formula; space group; functional; remark; result
Ti3Fe3Ir3In2Ga; Imm2; r²SCAN+rVV10; -; "cell volume 338.6 Å³; number of formula units Z 2"
Hf2Ge; I4/mcm; DFT-HSE06; -; cell volume V (Z = 4) 232.1 Å³
orthorhombic CuPdSn₈; C222; optPBE-vdW; -; "unit cell volume 505.9 Å³; number of formula units Z 2; volume per atom 25.29 Å³"
orthorhombic NiCoSe₄; Pnma; DFT-r2SCAN; -; conventional cell volume (Z = 4) 446.6 Å³
triclinic Sn₃MoO₆; P-1; r²SCAN+rVV10; -; cell volume (Z = 2) 291.0 Å³
orthorhombic LiMg₂Al₂PTe₄; C222₁; DFT-r2SCAN; -; "unit cell volume (Z = 4) 1158 Å³; volume per atom 28.94 Å³"
Ti2Au2Cu2InAl; P-4m2; BEEF-vdW; -; "unit cell volume 131.7 Å³; number of formula units Z 1"
monoclinic Pb₆SeTe₅; C2/m; DFT-HSE06; -; "unit cell volume 808.8 Å³; number of atoms in the cell 24; volume per atom 33.70 Å³"
InAs (indium arsenide); -; r²SCAN+rVV10; -; volume of the unit cell (Z = 4) 225.0 Å³
Sr3TcO6; P21/c; DFT-PBE; -; "cell volume 297.8 Å³; number of atoms in the cell 20"
CoCu6Al; R-3m; SevenNet-l3i5 (machine-learned potential); -; "cell volume V (hexagonal axes) 289.9 Å³; number of atoms in the cell 24; volume per atom 12.08 Å³"
hexagonal Sc₅Pd₃; P6₃/mcm; DFT-PBEsol; -; "unit cell volume (Z = 2) 305.1 Å³; volume per atom 19.07 Å³"
rhombohedral CuNiO₂; R-3m; DFT-r2SCAN; -; "unit cell volume (hexagonal axes, 12 atoms) 123.7 Å³; volume per atom 10.31 Å³"
orthorhombic MgTi₅Pd₆; Immm; DFT-r2SCAN; -; "unit cell volume 372.2 Å³; number of atoms in the cell 24"
monoclinic ZrNbSe₄; P2/m; r²SCAN+rVV10; -; unit cell volume (6 atoms) 141.8 Å³
orthorhombic Ti₂N₂O; Cmc2₁; DFT (LDA); -; unit cell volume (Z = 4) 316.5 Å³
hexagonal RbMnBr₃ (rubidium manganese bromide); P6₃/mmc; HISS; not the ground state; "unit cell volume 324.6 Å³; number of formula units Z 2"
tetragonal Ba₂Cu₃O₄Cl₂; I4/mmm; DFT (LDA); -; "cell volume 398.2 Å³; number of atoms in the cell 22"
tetragonal BaIrRhSi₂; I-4m2; SevenNet-l3i5 (machine-learned potential); -; "volume of the unit cell 207.2 Å³; number of atoms in the cell 10"
Sc3Cu8; C2/m; DFT-r2SCAN; -; "volume of the conventional unit cell 310.6 Å³; number of formula units Z 2"
monoclinic NbCdI₄; C2/m; vdW-DF-cx; -; "volume of the conventional unit cell (12 atoms) 395.2 Å³; volume per atom 32.93 Å³"
monoclinic BaBi₂O₆; C2/c; DFT-PBEsol; doubtful: it relaxed to a cell whose proportions differ from the given one's by over 8%; "unit cell volume 621.7 Å³; number of atoms in the cell 36"
trigonal InAl₂N₃; P3m1; TPSS; -; unit-cell volume (6 atoms) 73.46 Å³
andalusite (Al₂SiO₅); -; r²SCAN+rVV10; -; "volume of the conventional unit cell 339.8 Å³; number of formula units Z 4"